Simulation summary

- GeSc4Se3 [I4/mmm]: r2SCAN+rVV10 magnetic moment 0.00 μB per formula unit
- Ag8Cs2Na2O20Rb3V5 [I-42m]: r2SCAN+rVV10 magnetic moment 0.00 μB per formula unit
- Ga2N4SnZn [Pc]: r2SCAN magnetic moment 0.00 μB per formula unit
- iridarsenite (iridium diarsenide): r2SCAN magnetic moment 0.00 μB per formula unit